{"formula": "lithium copper chloride (Li19Cu6Cl17)", "sg": "Cmmm, #65", "xc": "optB86b-vdW", "cell volume [Å³]": 1347, "number of formula units Z": 2, "volume per atom [Å³]": 16.03}
{"formula": "intermetallic PtAg4Au3", "sg": "C2/m, #12", "xc": "r2SCAN", "cell volume [Å³]": 272.5, "number of formula units Z": 2}
{"formula": "intermetallic Sr2Pd2In3", "sg": "C2/m, #12", "xc": "PET-MAD-S 1.6 (machine-learned potential)", "cell volume [Å³]": 349.6, "number of atoms in the cell": 14}
{"formula": "Zn4Mg4S3O2SeTe2", "sg": "Pmm2, #25", "xc": "MACE-MPA-0 (machine-learned potential)", "cell volume (Z = 1) [Å³]": 340.3}
{"formula": "intermetallic WZn2Ag", "sg": "P4/mmm, #123", "xc": "HSE06", "cell volume [Å³]": 61.20, "number of formula units Z": 1}
{"formula": "intermetallic CaAu7", "sg": "Fm-3m, #225", "xc": "r2SCAN", "cell volume (32 atoms) [Å³]": 589.1}
{"formula": "CaC2-type BaO2", "xc": "r2SCAN", "cell volume (Z = 2) [Å³]": 99.51}
{"formula": "intermetallic Ti6Fe5In2", "sg": "Cmmm, #65", "xc": "r2SCAN", "cell volume (26 atoms) [Å³]": 397.5}
{"formula": "intermetallic Ba2Au", "sg": "Fm-3m, #225", "xc": "r2SCAN", "cell volume [Å³]": 498.8, "number of atoms in the cell": 12}
{"formula": "NiPd14Ga", "sg": "Amm2", "xc": "r2SCAN", "cell volume (Z = 2) [Å³]": 470.4}
{"formula": "intermetallic Rh2FeAl", "sg": "Fm-3m, #225", "xc": "r2SCAN", "cell volume [Å³]": 213.1, "number of formula units Z": 4}
{"formula": "barium lead titanium oxide (BaPbTi2O6)", "sg": "P4/mmm, #123", "xc": "PBEsol", "cell volume (Z = 1) [Å³]": 123.5}
{"formula": "Cs3Ag2Cl", "sg": "P4/mmm", "xc": "HSE06", "cell volume [Å³]": 260.0, "number of formula units Z": 1, "volume per atom [Å³]": 43.33}
{"formula": "lithium silver gold selenide (Li4AgAu3Se4)", "sg": "C2/m, #12", "xc": "PBEsol", "cell volume (Z = 2) [Å³]": 508.0}
{"formula": "Ag4Hg2SiGeS6Te2", "sg": "Pm", "xc": "r2SCAN", "cell volume [Å³]": 393.9, "number of atoms in the cell": 16, "volume per atom [Å³]": 24.62}
{"formula": "cesium lithium copper bromide (Cs3LiCu2Br8)", "sg": "P-3m1, #164", "xc": "r2SCAN+rVV10", "cell volume [Å³]": 460.3, "number of formula units Z": 1}
{"formula": "hafnium niobium cobalt antimonide (Hf3Nb3CoSb2)", "sg": "P-62m, #189", "xc": "MACE-MPA-0 (machine-learned potential)", "cell volume [Å³]": 173.8, "number of formula units Z": 1}
{"formula": "ruthenium gallium carbide (Ru3GaC)", "sg": "Pm-3m, #221", "xc": "BLYP", "cell volume [Å³]": 68.84, "number of atoms in the cell": 5}
{"formula": "intermetallic NaCd", "sg": "Pmmn, #59", "xc": "PW91", "cell volume [Å³]": 101.7, "number of atoms in the cell": 4, "volume per atom [Å³]": 25.43}
{"formula": "lanthanum yttrium rhodium boride (LaYRh6B4)", "sg": "Pmmm, #47", "xc": "r2SCAN", "cell volume [Å³]": 160.3, "number of formula units Z": 1}
{"formula": "B2 LaMg", "xc": "AM05", "cell volume (Z = 1) [Å³]": 60.36, "volume per atom [Å³]": 30.18}
{"formula": "intermetallic BaPt4Ga", "sg": "F-43m, #216", "xc": "HSE12s+SOC", "cell volume [Å³]": 457.1, "number of formula units Z": 4}
{"formula": "rubidium neptunium chloride (Rb2NpCl8)", "sg": "P-1, #2", "xc": "r2SCAN+rVV10", "cell volume [Å³]": 342.9, "number of formula units Z": 1, "volume per atom [Å³]": 31.17}
{"formula": "niobium oxide (Nb2O5)", "sg": "P2/m, #10", "xc": "PBEsol", "cell volume (Z = 1) [Å³]": 95.96, "volume per atom [Å³]": 13.71}